Calculated properties

Compound  Symmetry  System  experiment  Method  Remark  Result
zircon (ZrSiO4)  -  nearest-neighbor V_O–P_Si pair  -  DFT-HSE06  -  metastable (3+/2+) triple donor level above the valence band 3.14 eV; metastable (3+/2+) triple donor level below the conduction band 3.32 eV; metastable (2+/+) double donor level above the valence band 1.76 eV; metastable (2+/+) double donor level below the conduction band 4.69 eV; metastable (-/2-) double acceptor level above the valence band 5.65 eV; metastable (-/2-) double acceptor level below the conduction band 0.80 eV
orthorhombic VRu2Zn  No. 63  -  -  DFT-r2SCAN  -  magnitude of CQ(Ru) 36.3 MHz; position of the highest-frequency peak in the ruthenium NQR spectrum 10.2 MHz; main component Vzz of the EFG tensor at Zn -0.89 ×10²¹ V/m²; EFG asymmetry parameter η at the Zn site 0.31; magnitude of CQ(Zn) 2.61 MHz; position of the highest-frequency peak in the zinc NQR spectrum 0.769 MHz
tetragonal silver(I) selenide  No. 129  -  Ag2Se (P212121): cohesive energy 2.91 eV per atom (heats of formation); Ag2Se (α, orthorhombic, P212121): density 8.24 g/cm³ (X-ray)  r2SCAN+rVV10  -  energy above the convex hull 50 meV atom⁻¹; cohesive energy 3.09 eV per atom; ρ 7.02 g/cm^3
tetragonal Mn4Ge  No. 87  -  -  DFT-r2SCAN  -  maximum local magnetic moment 3.56 μ_B; net magnetization 0.00 T; magnitude of the spin polarisation of the Fermi-level density of states 0.00 %; lowest energy among non-FM spin configurations, referenced to FM -188 meV per magnetic atom
ScPd2In4  P4/mmm  -  -  DFT-r2SCAN  -  bulk modulus 94 GPa
YAlTeO6  P-31c  at 600 K  -  DFT-r2SCAN  -  phonon frequency below which 50% of the heat is carried for a grain size of 100 nm 99 cm⁻¹; phonon frequency below which 90% of the heat is carried for a grain size of 100 nm 271 cm⁻¹
orthorhombic AgBiGeTe3  No. 44  -  -  HSE06 with spin-orbit coupling  -  calculated bandgap 0.00 eV
tetragonal CoNi9Cu2  No. 123  -  -  r2SCAN + spin-orbit coupling  -  orbital contribution to the Co magnetic moment with spins oriented along the c axis 0.082 μ_B; local orbital moment on Co for spin quantisation along the a axis 0.072 μ_B
trigonal Gd2H2I3Cl  No. 156  -  -  r2SCAN+rVV10  -  energy above the convex hull 9 meV atom⁻¹; cohesive energy 3.92 eV per atom; ρ 6.03 g/cm^3; DFT+SOC formation energy -1.543 eV per atom
orthorhombic MnAmSe3  No. 63  -  -  DFT-r2SCAN  -  on-site magnetic moment m_Mn 3.90 μ_B; on-site magnetic moment m_Am 6.16 μ_B
orthorhombic Dy2S2ICl  No. 25  -  -  r2SCAN+rVV10  -  average volume per atom 29.8 Å³ per atom
tetragonal Al2NP  No. 115  -1.6% [100] uniaxial strain  -  DFT-r2SCAN  -  strain-induced change in total energy 2.092 meV atom⁻¹; uniaxial stress σ (positive in tension) -2.887 GPa
RbCo3O6  -  (010) slab, approximately 13 Å thick, indexed in the ordered unit cell, with Ir on the outermost Co sites  -  DFT-HSE06  -  magnetic moment per atom 0.20 μ_B/atom
monoclinic K3Na2OsO6  No. 12  -  -  DFT-r2SCAN  -  magnetic moment per atom 0.00 μ_B/atom
ZnSnP2 (100) [I-42d] grown on Si3Ge (110) [P-4m2] [diamond structure (100)], fit 2  -  -  -  r2SCAN+rVV10 with HSE06 band edges  not checked against measurements  VBO (film − the substrate) -0.71 eV; CBO (film − the substrate) 0.18 eV
tetragonal BaNi2Ge2  No. 139  -  -  DFT-r2SCAN  -  unscreened Drude plasma energy 4.60 eV; minimum unscreened plasma energy over polarizations 3.29 eV; lowest plasmon frequency 12.17 eV; plasmonic figure of merit −ε′/ε″ at 633 nm 0.54; total solar absorptance of an opaque surface 46 %; visible light transmittance of a 10 nm film 47 %
tetragonal MgAs2  No. 98  pressurized to 2 GPa  -  DFT-PBEsol  without LO-TO splitting  highest optical phonon frequency at Γ 323 cm⁻¹
tetragonal tribarium silicate  No. 140  migration of the Ba vacancy, ion charge: 2, path: the easiest  -  r2SCAN on a learned potential's paths  -  barrier height for migration 1.35 eV
ZrTi3S8  R-3m  -  -  SevenNet-0 (machine-learned potential)  -  GH 22.76 GPa; VRH Young's modulus 57.73 GPa; maximum zone-centre phonon frequency ω_max of the modelled cell 333.6 cm⁻¹; νH 0.268; isotropic aggregate VP 4.683 km/s; transverse sound velocity vt of the polycrystalline aggregate 2.636 km/s
orthorhombic BaDy2Te4  No. 62  -  -  r2SCAN+rVV10  4f levels left out  energy above the convex hull 0.0 meV atom⁻¹; ρ 6.57 g/cm^3; DFT+SOC formation energy -1.824 eV per atom
rhombohedral CsRb2Np3O12  No. 166  neptunium-237 Mössbauer spectra  -  DFT-r2SCAN  -  neptunium isomer shift referenced to NpAl2 -79 mm/s; eQV_zz(Np) 224.94 mm/s; main component Vzz of the EFG tensor at Np 115 ×10²¹ V/m²; EFG asymmetry parameter η at the Np site 0.17
MgRh2Ge  Fm-3m  -  -  DFT-r2SCAN  -  shear modulus μ 79 GPa; Young's modulus E 208 GPa
orthorhombic BaSrCaAs2  No. 36  -  -  DFT-PBEsol  -  lowest optical phonon frequency at Γ (imaginary shown as negative) 53.48 cm⁻¹
I-42d SiO2(001) on Ia-3 Sc2O3(100), fit 2  -  -  -  r2SCAN+rVV10  -  closest atomic contact across the interface 1.61 Å